First-principles data

When Zn2SnSiBiAs3 (No. 1) is calculated with DFT-HSE06, the average volume per atom is 26 Å³ per atom.

When Mg2Ge3O8 (No. 12) is calculated with DFT-r2SCAN, the ε_elec from r2SCAN is 3.28.